Simulation summary

Calculations on Zr₂O₂TeS (space group P2₁, #4) with MACE-MPA-0 (machine-learned potential) yield a cell volume V of 202.0 Å³ and a number of formula units Z of 2.

Calculations on HfGe(BO₃)₂ (space group R-3, #148) with r2SCAN meta-GGA yield a volume of the conventional unit cell (hexagonal axes, Z = 3) of 333.6 Å³.

Calculations on CeRhGe₃ (space group I4mm, #107) with r2SCAN meta-GGA yield a volume of the conventional unit cell of 195.0 Å³ and a number of atoms in the cell of 10.

With r2SCAN meta-GGA, we obtain for Li2CuPb (space group F-43m) a unit cell volume of 261.1 Å³ and a number of atoms in the cell of 16.